Computed values

TiRu (100) on a platinum silicide (100) substrate
functional: r2SCAN+rVV10
work of separation W_sep: 4.44 J m-2
smallest cross-interface atomic separation: 2.33 angstrom
CPD: -1.23 eV